Within r2SCAN, against HSE06's band edges, the point defect Mg<sub>i</sub> in ilmenite-type O<sub>3</sub>TiZn is found to have a deepest defect level measured from the nearest band edge of 0.90 eV. Within r2SCAN, against HSE06's band edges, Li on Zn's site in Zn2InPN4 (Pmn21) is found to have a deepest defect level measured from the nearest band edge of 0.44 eV and an acceptor charge transition level referenced to the VBM of 0.44 eV. The point defect H<sub>i</sub> in Ag<sub>2</sub>Te<sub>3</sub>Zr (C2/m, no. 12) was studied in r2SCAN+rVV10, against HSE06's band edges, where its deepest defect level measured from the nearest band edge equals 0.32 eV, its position of the defect's donor level below E<sub>CBM</sub> equals 0.57 eV, its acceptor charge transition level referenced to the VBM equals 0.32 eV and its H⁺ interstitial formation energy at the valence band edge equals 1.32 eV. The point defect Cd<sub>i</sub> in Ag<sub>2</sub>SeSnTe<sub>2</sub> (Cmc2<sub>1</sub>, no. 36) was studied in r2SCAN+rVV10, against HSE06's band edges, where its deepest defect level measured from the nearest band edge equals 0.20 eV.